Calculated properties

triclinic RbCuI2Br6 (No. 2) by r2SCAN+rVV10 shifted to the HSE06 gap -> calculated onset above band gap 0.09 eV, onset of direct absorption at 10 per μm 0.90 eV, efficiency of an ideal solar cell 0.5 μm thick by direct absorption 24.5 %
NpOSe (P4/nmm), neutral Se vacancy, 24-atom cell by GGA-PBEsol (remark: doubtful) -> density of states within about 0.4 eV of the Fermi level 1.776 states/eV per atom, spin polarisation near the Fermi level 99.75 %
CuCo(SO4)2 (P21/c) by r2SCAN+U -> electrons per atom (filled shells, Cu 3d) 9.2, band centre from the valence band top (filled shells, Cu 3d) -1.99 eV, electrons per atom (filled shells, Co 3d) 7.2, band centre from the valence band top (filled shells, Co 3d) -2.37 eV, electrons per atom (filled shells, S 3p) 1.2, band centre from the valence band top (filled shells, S 3p) -7.02 eV
monoclinic In4SnO8 (No. 12) by DD-RSH-CAM -> calculated smallest direct gap 4.141 eV
tetragonal Sc3Ag2In (No. 123) by GGA-PBEsol -> bulk modulus 86 GPa
tetragonal La2InSn (No. 123) by HSE06 hybrid DFT -> volume 31 Å³ per atom
tetragonal NaCu2HgF8 (No. 97) by r2SCAN meta-GGA -> field gradient Vzz (Na) 0.30 ×10²¹ V/m², field gradient's asymmetry (Na) 0.00, quadrupole coupling size (Na) 0.744 MHz, highest NQR line (Na) 0.372 MHz, field gradient Vzz (Cu) -18.7 ×10²¹ V/m², field gradient's asymmetry (Cu) 0.03
Li2InVF6 (P1) by r2SCAN+SOC -> spin magnetisation 0.17 T
rhombohedral Sc2PN (No. 166) by r2SCAN meta-GGA -> density 3.804 g/cm³, mean distance to the nearest neighbour 2.393 Å, lattice constant a 3.413 Å, lattice constant c 17.51 Å, mean distance from the N site to its 6 nearest neighbours 2.329 Å
rhombohedral SrBi2FeO6 (No. 146) by r2SCAN+U -> states at Fermi level with spin-orbit coupling 0.04 per eV per atom
La2CuAu (Pmn21) by r2SCAN meta-GGA (remark: metallic, and in good metals electrons carry most of the heat) -> bulk over shear modulus 3.80, longitudinal sound speed 3.16 km/s, transverse sound speed 1.39 km/s, mean sound speed 1.57 km/s, Debye temperature 157 K, minimum lattice thermal conductivity 0.37 W/(m K)
55.8SnO2·21.2Ga2O3·23ZnO glass by r2SCAN+rVV10 (remark: a learned potential made the glass) -> density 6.07 g/cm³
NaGa4Al7O16 (P63/mmc) by r2SCAN meta-GGA -> energy of formation -2.8 eV per atom
monoclinic Bi10Mo3O24 (No. 5) by r2SCAN meta-GGA -> gap slope with pressure -57.9 meV/GPa, calculated gap slope with log volume 3.52 eV, calculated least direct gap slope with log volume 3.61 eV, hydrostatic bulk modulus 60.8 GPa
tetragonal Ti5Se4 (100)/orthorhombic magnesium silicon nitride (010) by r2SCAN+rVV10 with HSE06 band edges (remark: this method failed a lab check: a barrier's change between two metals on one substrate) -> electron barrier 2.70 eV, hole barrier 2.88 eV
tetragonal Pd4Cu3Al2 (No. 139) by r2SCAN meta-GGA -> density 9.26 g/cm³, energy above competing phases 29 meV/atom, cohesive energy 4.46 eV/atom, states at Fermi level 0.28 per eV per atom